DFT results

Crystal & Symmetry & Case & Functional & Remark & Result \\
\hline
BGeLaO5 & P3_1, trigonal & La vacancy & DFT-HSE06 & further charges may be stable & (+/−) thermodynamic transition level above the valence band edge 1.42 eV; (+/−) thermodynamic transition level below the conduction band edge 4.67 eV; (−/3−) thermodynamic transition level above the valence band edge 1.93 eV; (−/3−) thermodynamic transition level below the conduction band edge 4.16 eV \\
C10H18Cl3EuN2O5 & P-1 & - & r2SCAN+rVV10 & - & volume 10.6 Å^3/atom \\